Crystal, Space group, Theory, Result
CdKRbO2, "I4mm, no. 107", MACE-MPA-0 (machine-learned potential), conventional cell volume 245.5 Å³; number of formula units Z 2
KNa4CuSb2, R-3m, DFT-PBEsol, "unit-cell volume (hexagonal axes, 24 atoms) 665.8 Å³"
C5H7N3O4, P-1, r2SCAN+rVV10, conventional cell volume (Z = 2) 351.5 Å³
Hg5Cd2Te7, "R3m, no. 160", WC, cell volume V (hexagonal axes) 1486 Å³; number of formula units Z 3; volume per atom 35.38 Å³
MoCaBaF7, "P2_1/c, no. 14", r2SCAN+U, volume of the unit cell (Z = 4) 603.6 Å³
WTiS2Se2, "P-3m1, no. 164", r2SCAN+D3(BJ)-ATM, volume of the unit cell 240.8 Å³; number of formula units Z 2
PdCoGeSi, "P2_1, no. 4", DFT-PBE, volume of the unit cell (8 atoms) 111.0 Å³
SrYO2I, I4mm, MACE-MPA-0 (machine-learned potential), cell volume (10 atoms) 233.5 Å³; volume per atom 23.35 Å³
Al3Ag2Y, "P6/mmm, no. 191", DFT-PBEsol, cell volume V 110.0 Å³; number of atoms in the cell 6
CoTaB2, "Pnma, no. 62", DFT-r2SCAN, volume of the unit cell 150.2 Å³; number of formula units Z 4
anatase TiO2, -, DFT-r2SCAN, cell volume (12 atoms) 136.8 Å³
ordered Ga0.5Al0.5Sb, "R-3m, no. 166", PBE+D3(BJ), "cell volume V (hexagonal axes, 12 atoms) 281.9 Å³"